First-principles data

| Formula | Space group | Theory | Remark | Result |
|---|---|---|---|---|
| SrAcO₂I | #107 | MACE-MPA-0+D3(BJ) (machine-learned potential) | - | volume of the conventional unit cell (10 atoms) 246.9 Å³; volume per atom 24.69 Å³ |
| Cr₃W₅ | #229 | r2SCAN+rVV10 | - | unit cell volume (Z = 2) 227.3 Å³; volume per atom 14.21 Å³ |
| Ge₃SnSi₄ | #8 | DFT-PBEsol | - | conventional cell volume 359.6 Å³; number of formula units Z 2 |
| Nb₅Pb | #65 | PET-OMat-S (machine-learned potential) | - | cell volume 230.1 Å³; number of formula units Z 2 |
| LiSr₂Si₃ | #70 | DFT-r2SCAN | - | conventional cell volume 2303 Å³; number of atoms in the cell 96 |
| LiCu₂SbS₄ | #121 | DFT-HSE06 | - | volume of the conventional unit cell 325.9 Å³; number of atoms in the cell 16 |
| PbMgSnSe3 | Imm2 | HISS | - | unit cell volume 310.1 Å³; number of formula units Z 2; volume per atom 25.84 Å³ |
| La2Co2Br | P-6m2 | DFT-r2SCAN | - | unit cell volume (Z = 1) 124.4 Å³; volume per atom 24.87 Å³ |
| In₃Ga₄As₇ | #160 | DFT-r2SCAN | - | conventional cell volume (hexagonal axes, Z = 3) 1058 Å³; volume per atom 25.20 Å³ |
| In3P2As | I-4m2 | PET-OMAD-S (machine-learned potential) | - | conventional cell volume 315.8 Å³; number of formula units Z 2 |
| CrPt₄ | #87 | SevenNet-l3i5 (machine-learned potential) | not the ground state | unit-cell volume (Z = 2) 151.1 Å³; volume per atom 15.11 Å³ |
| Y₄CNS₂ | #10 | r2SCAN+D3(BJ) | - | cell volume 144.7 Å³; number of atoms in the cell 8 |
| Mn2C | I4/mcm | DFT-r2SCAN | - | volume of the conventional unit cell (Z = 4) 113.0 Å³ |
| BaPdCuGe₂ | #119 | DFT-r2SCAN | - | conventional cell volume 212.9 Å³; number of formula units Z 2; volume per atom 21.29 Å³ |
| TiCrAs | #189 | DFT-r2SCAN | - | unit-cell volume 134.4 Å³; number of formula units Z 3 |
| TaAgZnIn | #99 | DFT-r2SCAN | - | unit-cell volume (Z = 1) 69.73 Å³ |
| AgBr₃ | #166 | DFT-HSE06 | - | volume of the conventional unit cell (hexagonal axes) 392.3 Å³; number of formula units Z 3 |
| Hf₄NiPd₇Sn₄ | #215 | DFT-r2SCAN | - | unit cell volume 277.6 Å³; number of atoms in the cell 16 |
| Sn₂Cd₃SSe₄ | #44 | DFT-r2SCAN | - | volume of the conventional unit cell 632.0 Å³; number of atoms in the cell 20; volume per atom 31.60 Å³ |
| Sb₂O₂Se | #11 | rVV10 | - | volume of the conventional unit cell (Z = 2) 229.1 Å³ |
| UO₃ | #182 | DFT-r2SCAN | - | unit cell volume 117.6 Å³; number of formula units Z 2 |
| Hf2ZrO6 | P-3m1 | MACE-MPA-0 (machine-learned potential) | - | unit-cell volume (Z = 1) 99.60 Å³; volume per atom 11.07 Å³ |
| Ta3AuC2 | P63/mmc | DFT-PBEsol | - | cell volume 160.8 Å³; number of formula units Z 2 |
| ThZr₂O₆ | #162 | DFT-r2SCAN | - | conventional cell volume 128.7 Å³; number of atoms in the cell 9; volume per atom 14.30 Å³ |